We ran r2SCAN on Al2 Be1 N4 Si1 (space group Pna2_1) and found that its volume of the conventional unit cell (Z = 4) is 299.5 Å³.

We ran MACE-MPA-0+D3(BJ) (machine-learned potential) on Sb4S3Te3 (space group P2/m) and found that its volume of the conventional unit cell (10 atoms) is 277.2 Å³ and its volume per atom is 27.72 Å³.

We ran r2SCAN+U+rVV10 on Fe2 Ge1 I8 (space group C2/m) and found that its volume of the conventional unit cell (22 atoms) is 856.9 Å³.

When Cu2 Hg1 O3 (space group Pmmn) is calculated with r2SCAN, the volume of the conventional unit cell (Z = 2) is 149.9 Å³.

We ran vdW-DF-cx on Ge2 O6 Ti1 (space group C222) and found that its volume of the conventional unit cell (18 atoms) is 317.5 Å³ and its volume per atom is 17.64 Å³.

We ran PET-MAD-S 1.6 (machine-learned potential) on Si2 Ti3 (space group P4/mbm) and found that its volume of the conventional unit cell (10 atoms) is 152.3 Å³.

When Ge1 O6 Si2 (space group C2/c) is calculated with r2SCAN, the volume of the conventional unit cell (36 atoms) is 391.0 Å³.

We ran r2SCAN on CuCrO2 (copper(I) chromite) (space group P6_3/mmc) and found that its volume of the conventional unit cell (8 atoms) is 86.56 Å³.

When GaAlSb2 (space group R3m) is calculated with PBEsol, the volume of the conventional unit cell (hexagonal axes) is 347.5 Å³ and the number of formula units Z is 3.

When Be15 In2 Mg7 Te24 (space group P1) is calculated with HSEsol, the volume of the conventional unit cell (Z = 1) is 1236 Å³.

We ran PET-OMAD-S+D3(BJ) (machine-learned potential) on LaSI (lanthanum sulfoiodide) (space group R-3m) and found that its volume of the conventional unit cell (hexagonal axes, Z = 6) is 574.7 Å³ and its volume per atom is 31.93 Å³.

We ran r2SCAN on Cd1 Hg3 O6 Zn2 (space group P3m1) and found that its volume of the conventional unit cell (Z = 1) is 183.5 Å³.

When Bi1 O6 Pa1 Ra2 (space group C2/m) is calculated with r2SCAN, the volume of the conventional unit cell is 360.6 Å³, the number of atoms in the cell is 20 and the volume per atom is 18.03 Å³.

When rhombohedral boron monosulfide is calculated with r2SCAN+rVV10, the volume of the conventional unit cell (hexagonal axes, Z = 6) is 164.8 Å³.

When H2 Na1 O2 Rb1 (space group Pm) is calculated with PBEsol+D3(BJ), the volume of the conventional unit cell is 87.50 Å³ and the number of formula units Z is 1.

We ran r2SCAN+rVV10 on Br1 Cl5 Pt1 Tl2 (space group I4mm) and found that its volume of the conventional unit cell (18 atoms) is 468.2 Å³ and its volume per atom is 26.01 Å³.

When Ce2 Pd9 Sb3 (space group Cmcm) is calculated with r2SCAN, the volume of the conventional unit cell (56 atoms) is 1051 Å³.

When Al5BN6 (space group P-62m) is calculated with rVV10, the volume of the conventional unit cell is 151.2 Å³ and the number of atoms in the cell is 12.

When Cl14 Co7 O24 Si12 (space group P-3) is calculated with r2SCAN+U+rVV10, the volume of the conventional unit cell is 965.6 Å³ and the number of atoms in the cell is 57.

We ran MS-B86bl on Gd1 Mg2 Ni9 (space group R-3m) (remark: doubtful) and found that its volume of the conventional unit cell (hexagonal axes, Z = 3) is 472.7 Å³.

We ran AM05 on LiGaTe2 (lithium gallium ditelluride) (space group R3m) and found that its volume of the conventional unit cell (hexagonal axes, Z = 3) is 357.1 Å³.

When CoCuAl3 (space group P3m1) is calculated with PBEsol, the volume of the conventional unit cell (Z = 1) is 69.52 Å³.

When Al1 Ga1 In1 Sb3 (space group Pmm2) is calculated with PET-OMat-S (machine-learned potential), the volume of the conventional unit cell is 386.0 Å³ and the number of formula units Z is 2.

When Ca2Fe5B4 (space group Fmmm) is calculated with PBE, the volume of the conventional unit cell is 523.6 Å³, the number of atoms in the cell is 44 and the volume per atom is 11.90 Å³.

We ran r2SCAN on HfNbMo2C2 (space group P3m1) and found that its volume of the conventional unit cell (Z = 1) is 82.16 Å³ and its volume per atom is 13.69 Å³.

We ran r2SCAN on Li2 O3 Re1 (space group R-3c) and found that its volume of the conventional unit cell (hexagonal axes) is 315.7 Å³ and its number of atoms in the cell is 36.

We ran r2SCAN on VMo9 (space group P4/m) and found that its volume of the conventional unit cell is 153.9 Å³, its number of atoms in the cell is 10 and its volume per atom is 15.39 Å³.

We ran r2SCAN on C1 Ca1 Fe2 Si2 Zr1 (space group Cm) and found that its volume of the conventional unit cell is 207.1 Å³ and its number of formula units Z is 2.

We ran r2SCAN+rVV10 on Au1 Cs3 Pb4 (space group P-4m2) and found that its volume of the conventional unit cell (8 atoms) is 356.2 Å³.

We ran r2SCAN+D4 on Al2 Cu1 H1 O4 (space group P2_1/m) and found that its volume of the conventional unit cell (Z = 2) is 140.2 Å³.

When wurtzite cadmium(II) oxide (space group P6_3mc) is calculated with LDA, the volume of the conventional unit cell (Z = 2) is 62.78 Å³ and the volume per atom is 15.69 Å³.

We ran HSE06 on spinel Yb2CdS4 and found that its volume of the conventional unit cell is 1376 Å³, its number of atoms in the cell is 56 and its volume per atom is 24.57 Å³.